With PBEsol, we obtain for 2H-germanium a volume of the unit cell (4 atoms) of 92.53 Å³. Calculations on Se16O31 (C2) with r2SCAN+rVV10 yield a volume of the unit cell (94 atoms) of 1381 Å³ and a volume per atom of 14.69 Å³. Calculations on Mg4AuO5 (I4/m) with r2SCAN yield a volume of the unit cell (20 atoms) of 203.8 Å³. With EAM (force field), we obtain for hexagonal Laves phase TiFe2 a volume of the unit cell (12 atoms) of 159.2 Å³ and a volume per atom of 13.27 Å³. With SevenNet-l3i5 (machine-learned potential), we obtain for CaPd2AgZn2 (P-3m1) a volume of the unit cell of 110.0 Å³ and a number of formula units Z of 1. Calculations on Sr2MnZnO2S2 (P3m1) with PET-OMat-S (machine-learned potential) yield a volume of the unit cell of 162.7 Å³ and a number of formula units Z of 1. With LDA, we obtain for Sc3In3Ga2BAl3N12 (P3) a volume of the unit cell of 286.2 Å³, a number of formula units Z of 1 and a volume per atom of 11.93 Å³. With r2SCAN+rVV10, we obtain for Bi24RuAs7S48 (P1) a volume of the unit cell (Z = 1) of 2019 Å³.